HfZr2Ir2CuAl3 (Amm2) by r2SCAN meta-GGA -> size of the Zr NMR quadrupolar coupling CQ 33.9 MHz, highest pure quadrupole resonance frequency of zirconium 10.1 MHz, copper electric field gradient (Vzz) 3.74 ×10²¹ V/m², asymmetry parameter η of the Cu EFG tensor 0.05, size of the Cu NMR quadrupolar coupling CQ 19.9 MHz, highest pure quadrupole resonance frequency of copper 9.95 MHz
monoclinic ScKRb₂F₆ by r2SCAN meta-GGA -> size of the K NMR quadrupolar coupling CQ 0.423 MHz, highest pure quadrupole resonance frequency of potassium 0.214 MHz, scandium electric field gradient (Vzz) 0.187 ×10²¹ V/m², asymmetry parameter η of the Sc EFG tensor 0.57, size of the Sc NMR quadrupolar coupling CQ 0.994 MHz, highest pure quadrupole resonance frequency of scandium 0.206 MHz
La2Pd6GaSi (Pmmn) by r2SCAN meta-GGA -> size of the Ga NMR quadrupolar coupling CQ 33.8 MHz, highest pure quadrupole resonance frequency of gallium 17.0 MHz, silicon electric field gradient (Vzz) -2.24 ×10²¹ V/m², asymmetry parameter η of the Si EFG tensor 0.27
SrZnSbH (P4/nmm) by r2SCAN meta-GGA -> size of the Zn NMR quadrupolar coupling CQ 3.95 MHz, highest pure quadrupole resonance frequency of zinc 1.19 MHz, antimony electric field gradient (Vzz) 0.97 ×10²¹ V/m², asymmetry parameter η of the Sb EFG tensor 0.00, size of the Sb NMR quadrupolar coupling CQ 12.7 MHz, highest pure quadrupole resonance frequency of antimony 3.81 MHz